formula	symmetry	case	lab value	theory	result
rhombohedral ordered Cd$_{0.2}$Zn$_{0.8}$Se$_{0.8}$Te$_{0.2}$	#160	at 1.5 GPa	-	r²SCAN	atomic volume 24.4 Å3/atom
triclinic FeAsO$_{4}$	#2	T = 300 K	-	r²SCAN+U	median phonon group velocity (heat-carrying modes, κ$_{max}$ direction) 2.2 km/s; median lifetime of the phonons responsible for heat conduction along the easiest heat-flow direction 15 ps
tetragonal Sb$_{2}$O$_{5}$	#136	-	Sb2O5 (C2/c): density 6.7 g/cm³; Sb2O5 (phase not stated): band gap 3.0 eV (anodic passive film on the metal)	HSE06	calculated smallest valence-to-conduction band separation at the same k-point 3.27 eV; bandgap calculated with spin–orbit coupling (SOC) 3.23 eV; D$_{calc}$ 5.69 g/cm³; E$_{compound}$ − E$_{competing}$ phases 15 meV per atom
tetragonal KSrTiTaN$_{4}$	#129	-	-	r²SCAN	D$_{calc}$ 5.39 g/cm³; cohesive energy of the solid 5.57 eV/atom
tetragonal Cs$_{2}$TlZrOF$_{5}$	#107	-	-	r²SCAN	atomic volume 21.4 Å3/atom
La2ZnGa3Al4	P-4m2	-	-	r²SCAN	V$_{zz}$(La) 3.59 ×10²¹ V/m²; EFG asymmetry parameter η at the La site 0.65; La quadrupolar coupling constant C$_{Q}$ (absolute value) 17.9 MHz; highest zero-field quadrupole resonance frequency of the La nuclei 3.66 MHz; V$_{zz}$(Zn) -5.44 ×10²¹ V/m²; EFG asymmetry parameter η at the Zn site 0.00
In4NP2As	Pmm2	-	-	LDA	ΔH$_{f}$ -0.13 eV/atom
rhombohedral PbPuF$_{6}$	#166	-	-	r²SCAN+U	V$_{zz}$(Pb) -1.62 ×10²¹ V/m²; EFG asymmetry parameter η at the Pb site 0.00; V$_{zz}$(F) 6.24 ×10²¹ V/m²; EFG asymmetry parameter η at the F site 0.05